{"formula": "NiAl(110) deposited on Hf-terminated HfB2(0001)", "xc": "r²SCAN+rVV10", "work of separation [J/m^2]": 4.21, "work of adhesion (lesser of the work of separation and twice the metal surface energy) [J/m^2]": 4.00, "wetting angle [degrees]": 0, "metal–substrate distance [Å]": 2.36}
{"formula": "AlTiN2", "sg": "P4/mmm", "xc": "r2SCAN", "percent change in lattice parameter a per 1% change in volume": 0.31, "linear strain along c (%) per 1% increase in volume": 0.38}